{"compound": "trigonal WTiSi₃C₅", "space_group": "P3m1", "system": "uniaxial [112̄0] strain of -2.4%", "method": "r2SCAN+D3(BJ)-ATM+SOC", "remark": "doubtful: the cells may differ in a second way, such as a distortion that only some of them made, so their differences needn't come from the stated change", "average DOS within approximately ±0.2 eV of the Fermi level [states/eV per atom]": 0.225, "energy difference ΔE with respect to the unstrained lattice [meV atom⁻¹]": 4.913, "axial stress under uniaxial loading (tensile positive) [GPa]": -7.771}
{"compound": "tetragonal FeGeAl", "space_group": "I4mm", "method": "LDA", "average DOS within approximately ±0.2 eV of the Fermi level [states/eV per atom]": 0.521, "Fermi-surface average of vF [10⁵ m/s]": 2.685, "spin polarization near EF [%]": -14.76, "maximum spin magnetic moment on a single atom [μ_B]": 0.908}
{"compound": "cubic TaRu₂In intermetallic", "space_group": "Fm3̄m", "method": "LDA", "average DOS within approximately ±0.2 eV of the Fermi level [states/eV per atom]": 0.149, "Fermi-surface average of vF [10⁵ m/s]": 2.762}
{"compound": "Ba2IrRhAs2F2", "space_group": "P-4m2", "method": "PBEsol", "average DOS within approximately ±0.2 eV of the Fermi level [states/eV per atom]": 0.480}
{"compound": "Sc3Ru2Co", "system": "(110) film, about 9 Å thick ({110} on the underlying cubic axes), with Mg for the outermost Co", "method": "HSE06", "average DOS within approximately ±0.2 eV of the Fermi level [states/eV per atom]": 0.648}
{"compound": "orthorhombic PdO₂F", "space_group": "C222₁", "system": "+3% biaxial strain parallel to (010)", "method": "HSE06", "average DOS within approximately ±0.2 eV of the Fermi level [states/eV per atom]": 0.369}
{"compound": "orthorhombic Zr₂NbCo₂ intermetallic", "space_group": "Immm", "method": "vdW-DF2", "average DOS within approximately ±0.2 eV of the Fermi level [states/eV per atom]": 1.046}
{"compound": "rhombohedral TaS₂ (tantalum sulfide)", "space_group": "R3̄m", "system": "uniaxial [112̄0] strain of +3.6%", "method": "r2SCAN+D3(BJ)", "average DOS within approximately ±0.2 eV of the Fermi level [states/eV per atom]": 0.533, "energy difference ΔE with respect to the unstrained lattice [meV atom⁻¹]": 11.38, "axial stress under uniaxial loading (tensile positive) [GPa]": 5.196}
{"compound": "rhombohedral Ba₂PtAl intermetallic", "space_group": "R3m", "method": "HSE06", "average DOS within approximately ±0.2 eV of the Fermi level [states/eV per atom]": 0.924, "Fermi-surface average of vF [10⁵ m/s]": 3.128}
{"compound": "WTi2Al", "space_group": "P42/mmc", "system": "on the lattice of WMo2Al", "method": "r2SCAN-L", "average DOS within approximately ±0.2 eV of the Fermi level [states/eV per atom]": 1.380}
{"compound": "TaHgCu", "space_group": "P4/nmm", "method": "optB88-vdW", "average DOS within approximately ±0.2 eV of the Fermi level [states/eV per atom]": 0.579}
{"compound": "EuAgSeF", "space_group": "P4/nmm", "system": "+2% uniaxial strain along [110]", "method": "PBEsol", "average DOS within approximately ±0.2 eV of the Fermi level [states/eV per atom]": 2.600, "spin polarization near EF [%]": 98.77, "maximum spin magnetic moment on a single atom [μ_B]": 6.717, "energy difference ΔE with respect to the unstrained lattice [meV atom⁻¹]": 1.760, "axial stress under uniaxial loading (tensile positive) [GPa]": 1.431}